Simulation summary

With r²SCAN+rVV10, we obtain for I-4 Ni3P (110)/R32 Ni3S2 (10-11) a work of interfacial separation of 1.91 J m-2, a minimum distance across the interface d_min of 2.13 Å and a contact potential across the interface of 0.187 eV.
Calculations on P4/nmm CaHBr (001)/F-43m GaAs (110) with r²SCAN+rVV10 yield a work of interfacial separation of 0.233 J m-2, a minimum distance across the interface d_min of 3.59 Å and a potential step due to the interface dipole of -0.115 eV.
Calculations on P63/mcm Zr5Al3C (10-10)/Imma NiFe2O4 (100) [spinel (110)] with r²SCAN+rVV10 (remark: this method failed a lab check: work of separation) yield a work of interfacial separation of 3.54 J m-2.
Calculations on Im-3m Fe (110)/Im-3m Ra (110) with r²SCAN+rVV10 yield a work of interfacial separation of 2.00 J m-2, a minimum distance across the interface d_min of 3.01 Å and a contact potential across the interface of 2.70 eV.
With r²SCAN+rVV10, we obtain for Im-3m Mo (110)/Fd-3m Ge (110) (remark: this method failed a lab check: work of separation) a work of interfacial separation of 3.47 J m-2.
With r²SCAN+rVV10, we obtain for P63/mmc Ti2AlC(0001) on P63/mmc Nb2AlC(0001) a work of interfacial separation of 5.12 J m-2, a minimum distance across the interface d_min of 2.96 Å and a contact potential across the interface of -0.0269 eV.
With r²SCAN+rVV10, we obtain for I-42d ZnSnP2 (110)/P63/m Si3N4 (10-10) a work of interfacial separation of 1.72 J m-2, a minimum distance across the interface d_min of 1.69 Å and a potential step due to the interface dipole of -0.411 eV.
Calculations on Pm-3n Nb3Au (110)/Pbam Bi2Al4O9 (001) with r²SCAN+rVV10 (remark: this method failed a lab check: work of separation) yield a work of interfacial separation of 2.83 J m-2.